First-principles data

Crystal; Symmetry; Functional; Frequency of the lowest Γ-point optical mode [cm⁻¹]; Highest phonon frequency at Γ with the non-analytical term correction [cm⁻¹]
Lu2Se2ClF; Cmcm; r²SCAN+D4; -1; 508